{"compound": "ordered Ba0.5Ca0.5S", "space_group": "R-3m", "method": "r²SCAN", "lowest optical phonon at the zone centre (negative if imaginary) [cm⁻¹]": 106.8, "mean linear thermal expansion coefficient at 300 K [10⁻⁶/K]": 13.15, "thermal expansion coefficient across the c axis at 300 K [10⁻⁶/K]": 13.43, "thermal expansion coefficient along the c axis at 300 K [10⁻⁶/K]": 12.61, "mean Grüneisen parameter at 300 K": 1.440, "heat capacity at constant pressure at 300 K [J/(mol K)]": 47.98}
{"compound": "Br6GdNa3", "space_group": "P21/c", "method": "r²SCAN+rVV10", "vibrational entropy (50 K) [J/(mol K)]": 96, "vibrational entropy (100 K) [J/(mol K)]": 214, "vibrational entropy (200 K) [J/(mol K)]": 368, "vibrational entropy (298 K) [J/(mol K)]": 464, "vibrational entropy (600 K) [J/(mol K)]": 636, "vibrational entropy (1000 K) [J/(mol K)]": 763}
{"compound": "Mg4HgS5", "space_group": "R3m", "method": "r²SCAN", "isochoric heat capacity (50 K) [J/(mol K)]": 55, "isochoric heat capacity (100 K) [J/(mol K)]": 118, "isochoric heat capacity (200 K) [J/(mol K)]": 195, "isochoric heat capacity (298 K) [J/(mol K)]": 222, "isochoric heat capacity (600 K) [J/(mol K)]": 242, "isochoric heat capacity (1000 K) [J/(mol K)]": 247}
{"compound": "In3La3RhSn2", "space_group": "P-62m", "method": "r²SCAN", "energy above hull [meV/atom]": 0.0, "cohesive energy [eV/atom]": 4.26, "states at Fermi level [per eV per atom]": 0.39, "unenhanced Sommerfeld coefficient [mJ/(mol K²)]": 8.28, "density [g/cm³]": 7.57, "formation energy with spin-orbit coupling [eV/atom]": -0.827}
{"compound": "IrMoTa2", "space_group": "P4/mmm", "method": "r²SCAN", "energy above hull [meV/atom]": 23, "cohesive energy [eV/atom]": 7.62, "states at Fermi level [per eV per atom]": 0.52, "unenhanced Sommerfeld coefficient [mJ/(mol K²)]": 4.88, "density [g/cm³]": 16.53, "formation energy with spin-orbit coupling [eV/atom]": -0.467}
{"compound": "Co6TaTi5", "space_group": "Cmmm", "method": "PBEsol+DMFT", "electronic heat capacity coefficient γ [mJ/(mol K²)]": 73.93}
{"compound": "LaAuGa", "space_group": "P-6m2", "method": "r²SCAN", "energy above hull [meV/atom]": 22, "cohesive energy [eV/atom]": 4.28, "states at Fermi level [per eV per atom]": 0.45, "unenhanced Sommerfeld coefficient [mJ/(mol K²)]": 3.21, "density [g/cm³]": 9.50, "formation energy with spin-orbit coupling [eV/atom]": -0.906}
{"compound": "Y6GaTe3Se2", "space_group": "C2/m", "method": "r²SCAN+rVV10", "energy above hull [meV/atom]": 0.0, "cohesive energy [eV/atom]": 5.16, "states at Fermi level [per eV per atom]": 0.39, "unenhanced Sommerfeld coefficient [mJ/(mol K²)]": 11.2, "density [g/cm³]": 5.91, "formation energy with spin-orbit coupling [eV/atom]": -1.653}
{"compound": "CNNb2", "space_group": "I41/amd", "method": "PBEsol+DMFT", "electronic heat capacity coefficient γ [mJ/(mol K²)]": 4.432}
{"compound": "amorphous W64Mo36", "method": "r²SCAN", "remark": "a learned potential made the glass; some cells are partly ordered", "states at Fermi level [per eV per atom]": 0.73, "bare Sommerfeld coefficient [×10⁻⁴ k_B/K per atom]": 2.0}
{"compound": "FeSiTa", "space_group": "Pnma", "method": "PBEsol+DMFT", "electronic heat capacity coefficient γ [mJ/(mol K²)]": 7.038}
{"compound": "Hf15MnO32", "space_group": "P1", "method": "a learned potential, harmonic, at constant volume, on a structure that the potential relaxed and DFT didn't", "harmonic heat capacity at 298 K by a learned potential [J/(mol K)]": 888}